Simulation summary

formula & symmetry & functional & remark & result \\
\hline
trigonal Hf2 N4 Nb3 & P-3m1 & r2SCAN-L & - & unit-cell volume (Z = 1) 109.4 Å³ \\
Sc3Rh3FeCo2Cd3 & Imm2 & PET-OMat-S (machine-learned potential) & - & volume of the unit cell (Z = 2) 390.1 Å³ \\
orthorhombic Fe1 Mn6 W1 & Amm2 & MACE-MPA-0 (machine-learned potential) & - & unit cell volume 189.2 Å³; number of formula units Z 2 \\
IrGa & C2/m & DFT (r2SCAN) & - & unit cell volume (Z = 8) 223.8 Å³; volume per atom 13.99 Å³ \\
monoclinic Ge1 Li1 O5 V1 & P2$_1$/m & DFT (r2SCAN) & - & volume of the unit cell 192.5 Å³; number of atoms in the cell 16 \\
tetragonal Br2 Cs2 F4 Pt1 & I4/mmm & hybrid DFT (HSE06) & - & unit cell volume 461.9 Å³; number of formula units Z 2 \\
monoclinic Li1 Te2 V1 & C2/m & DFT (r2SCAN) & - & volume of the conventional unit cell (Z = 2) 187.8 Å³; volume per atom 23.47 Å³ \\
orthorhombic Al5 Hf1 & Cmmm & hybrid DFT (HSE06) & - & volume of the unit cell 203.0 Å³; number of formula units Z 2 \\
tetragonal Cr4 Ta5 W1 & P4/mmm & r2SCAN+rVV10 & - & cell volume (10 atoms) 150.0 Å³; volume per atom 15.00 Å³ \\
monoclinic Ga4 Hf2 V3 & P2$_1$/c & DFT (r2SCAN) & - & conventional cell volume (18 atoms) 291.1 Å³; volume per atom 16.17 Å³ \\
rutile VO$_2$ & - & SevenNet-l3i5 (machine-learned potential) & doubtful: it relaxed to a cell whose proportions differ from the given one's by over 8% & unit cell volume 61.86 Å³; number of atoms in the cell 6; volume per atom 10.31 Å³ \\
tetragonal Pb5 S2 Se1 Te2 & I4mm & optB88-vdW & - & unit cell volume 649.0 Å³; number of formula units Z 2 \\